U2PtC2 (No. 139) | r2SCAN meta-GGA | partial DOS of U 6d states at EF per eV and U atom: 0.27 | partial DOS of U 5f states at EF per eV and U atom: 1.06 | partial DOS of Pt 5d states at EF per eV and Pt atom: 0.13 | partial DOS of C 2p states at EF per eV and C atom: 0.091
La4MgAg3 (No. 47) | r2SCAN meta-GGA | partial DOS of La 5d states at EF per eV and La atom: 1.23 | partial DOS of La 4f states at EF per eV and La atom: 0.11 | partial DOS of Ag 4d states at EF per eV and Ag atom: 0.078
LaSn2Se4 (No. 63) | r2SCAN+rVV10 | partial DOS of La 5d states at EF per eV and La atom: 0.25 | partial DOS of La 4f states at EF per eV and La atom: 0.10 | partial DOS of Sn 5s states at EF per eV and Sn atom: 0.45 | partial DOS of Sn 5p states at EF per eV and Sn atom: 0.11 | partial DOS of Se 4p states at EF per eV and Se atom: 0.40
AgIn5Ga2 (No. 63) | r2SCAN meta-GGA | partial DOS of Ag 4d states at EF per eV and Ag atom: 0.052 | partial DOS of In 5s states at EF per eV and In atom: 0.12 | partial DOS of In 5p states at EF per eV and In atom: 0.31 | partial DOS of Ga 4s states at EF per eV and Ga atom: 0.095 | partial DOS of Ga 4p states at EF per eV and Ga atom: 0.32
TiCr2B4 (No. 71) | r2SCAN meta-GGA | partial DOS of Ti 3d states at EF per eV and Ti atom: 0.59 | partial DOS of Cr 3d states at EF per eV and Cr atom: 1.22 | partial DOS of B 2p states at EF per eV and B atom: 0.093
Sc4InGa3 (Pmm2) | r2SCAN meta-GGA | partial DOS of Sc 3d states at EF per eV and Sc atom: 1.08 | partial DOS of In 5s states at EF per eV and In atom: 0.016 | partial DOS of In 5p states at EF per eV and In atom: 0.33 | partial DOS of Ga 4s states at EF per eV and Ga atom: 0.012 | partial DOS of Ga 4p states at EF per eV and Ga atom: 0.29
Ti3Fe2 (No. 123) | r2SCAN meta-GGA | partial DOS of Ti 3d states at EF per eV and Ti atom: 0.59 | partial DOS of Fe 3d states at EF per eV and Fe atom: 0.19
Cu2ZnSbS4 (No. 121) | r2SCAN meta-GGA | partial DOS of Cu 3d states at EF per eV and Cu atom: 0.30 | partial DOS of Zn 3d states at EF per eV and Zn atom: 0.016 | partial DOS of Sb 5s states at EF per eV and Sb atom: 0.47 | partial DOS of Sb 5p states at EF per eV and Sb atom: 0.048 | partial DOS of S 3p states at EF per eV and S atom: 0.50